DFT results

Q: What does DFT-r2SCAN give for monoclinic La2MgPdO6 in P2_1/c?
A: The energy above hull is 0.0 meV/atom, the cohesive energy is 5.78 eV/atom and the density is 6.79 g/cm³.

Task: estimate the DFT-r2SCAN result for tetragonal YAuGa6 in P4/mmm.
Answer: electrons per atom (filled shells, Ga 4p) 2.2 and band centre from the Fermi level (filled shells, Ga 4p) -4.10 eV

Task: estimate the HSEsol result for Cs2AuBr in Fm-3m.
Answer: theoretical smallest direct gap 3.692 eV and hole mass (harmonic mean over directions) 1.389 m_e

Q: What does DFT-r2SCAN give for orthorhombic Cu2MnSiSe4 in Fmm2?
A: The net magnetic moment is 0.00 μB per atom.

Task: estimate the r2SCAN+rVV10 result for monoclinic Rb2AuI8 in C2/m.
Answer: volume 44.1 Å³ per atom

Q: What does DFT-HSE06 give for Hf2ON2 in P1?
A: The theoretical least direct gap is 3.27 eV, the theoretical band gap with spin-orbit coupling is 3.15 eV and the theoretical least direct gap with spin-orbit coupling is 3.26 eV.

Q: What does r2SCAN+rVV10 with HSE06 band edges give for Ba on Mg's site in Ba2MgBiSb in Cmc21 (in the growth that favours it most)?
A: The formation energy with Fermi level in mid gap is 1.14 eV.

Q: What does DFT-r2SCAN give for rhombohedral Ni2CuSi4 in R-3m?
A: The colour CIELAB (L*) is 76, the colour CIELAB (a*) is -4, the colour CIELAB (b*) is 1 and the colour CIELAB (C*) is 4.

Task: estimate the DFT-r2SCAN result for the (311) surface of cubic Ca2Sn in Fm-3m (11.3 Å film).
Answer: surface energy 1.03 J/m²

Q: What does r2SCAN+U give for BaNiTeO6 in P312?
A: The mean on site force constant (Ba) is 89 N/m, the mean on site force constant (Ni) is 553 N/m, the mean on site force constant (Te) is 705 N/m and the mean on site force constant (O) is 237 N/m.

Q: What does r2SCAN+rVV10 give for Ta4BTe8 in Pbam?
A: The shear modulus is 29.0 GPa, the Young's modulus is 65.5 GPa, the Poisson ratio is 0.13, the density is 8.53 g/cm³, the hydrostatic bulk modulus is 25.0 GPa and the universal anisotropy index is 1.5.

Q: What does MVS give for CdNb2O6 in C2/m?
A: The theoretical band gap is 4.08 eV.